DFT results

r2SCAN run on cubic KOsO3 [Pm-3m] finished: unit-cell volume = 58.95 Å³, number of atoms in the cell = 5, volume per atom = 11.79 Å³
PBEsol run on trigonal NiCuMg [P3m1] finished: volume of the unit cell (6 atoms) = 78.12 Å³
MACE-MPA-0 (machine-learned potential) run on stannite Cu2ZnGeS4 finished: cell volume V (Z = 2) = 306.0 Å³
r2SCAN run on SrAg2TeS [Cmcm] finished: unit cell volume = 523.0 Å³, number of formula units Z = 4
r2SCAN run on orthorhombic MgPd4Pt [Cmmm] finished: cell volume (Z = 2) = 180.7 Å³
HSE06 run on KLi2Sb [R-3m] finished: volume of the conventional unit cell (hexagonal axes) = 334.2 Å³, number of formula units Z = 3
PBEsol run on orthorhombic Sr4Li3Sn [Pmm2] finished: unit cell volume = 288.0 Å³, number of atoms in the cell = 8
r2SCAN run on tetragonal Fe3Co4 [I4/mmm] finished: unit cell volume (Z = 2) = 158.3 Å³, volume per atom = 11.31 Å³
rVV10 run on Sb2Ge2Se5 [P-3m1] finished: unit cell volume (9 atoms) = 236.1 Å³
HSEsol run on orthorhombic ordered Ta0.4Nb0.6 [Fmmm] finished: volume of the conventional unit cell = 351.3 Å³, number of atoms in the cell = 20
r2SCAN+rVV10 run on tetragonal Be2Zn3SSe4 [I-4m2] finished: cell volume V = 392.0 Å³, number of formula units Z = 2
PBEsol run on AlGaAsSb [Pm] finished: cell volume = 206.6 Å³, number of formula units Z = 2
r2SCAN run on C14 MgCo2 finished: unit cell volume (12 atoms) = 157.4 Å³, volume per atom = 13.12 Å³
SevenNet-0 (machine-learned potential) run on Sr2HfTiO6 [I4/m] finished: cell volume = 261.5 Å³, number of formula units Z = 2
r2SCAN run on hexagonal Pu2In [P6_3/mmc] finished: unit cell volume (Z = 2) = 168.1 Å³
BEEF-vdW run on pyrite-type PbO2 [Pa-3] finished: unit cell volume (12 atoms) = 164.6 Å³
PBEsol run on PdNi2Si4 [R-3m] finished: cell volume V (hexagonal axes, Z = 3) = 282.7 Å³, volume per atom = 13.46 Å³
LDA run on orthorhombic NiGe [Pmmn] finished: volume of the conventional unit cell (Z = 2) = 49.85 Å³, volume per atom = 12.46 Å³
r2SCAN+rVV10 run on tetragonal MgCoTe2 [I-42d] finished: conventional cell volume (16 atoms) = 475.4 Å³
PBE run on cubic Cs2InBiBr6 [Fm-3m] finished: unit cell volume (40 atoms) = 1715 Å³
r2SCAN run on monoclinic Ag8InGa2 [Cm] finished: unit-cell volume (22 atoms) = 384.4 Å³
r2SCAN run on Li2Pt2Al3Sn [R3m] finished: cell volume (hexagonal axes, Z = 3) = 357.6 Å³
r2SCAN run on rhombohedral Li2TaNbO6 [R-3] finished: cell volume (hexagonal axes) = 317.5 Å³, number of atoms in the cell = 30, volume per atom = 10.58 Å³
r2SCAN run on orthorhombic HgZn5Se6 [C222] finished: unit-cell volume (Z = 2) = 569.9 Å³, volume per atom = 23.75 Å³
r2SCAN run on orthorhombic Cu5Ga3 [Cmmm] finished: cell volume = 202.6 Å³, number of formula units Z = 2
r2SCAN run on tetragonal RuZnGe4 [I4/mcm] finished: volume of the unit cell = 389.8 Å³, number of formula units Z = 4
r2SCAN+rVV10 run on orthorhombic Sr2MgAs2 [Cmc2_1] finished: unit cell volume (Z = 4) = 569.6 Å³, volume per atom = 28.48 Å³
PBEsol run on tetragonal MnPtPd2Ni4 [P4mm] finished: cell volume = 98.81 Å³, number of atoms in the cell = 8, volume per atom = 12.35 Å³
PET-OMat-S (machine-learned potential) run on tetragonal Ti5Ag3 [P-4m2] finished: conventional cell volume (Z = 1) = 136.5 Å³
PBE run on pyrite IrO2 finished: cell volume (12 atoms) = 118.5 Å³
BEEF-vdW run on hexagonal RhSb [P6_3/mmc] finished: cell volume V (4 atoms) = 79.37 Å³
r2SCAN run on monoclinic KAgRe2O8 [C2/m] finished: volume of the conventional unit cell = 394.6 Å³, number of atoms in the cell = 24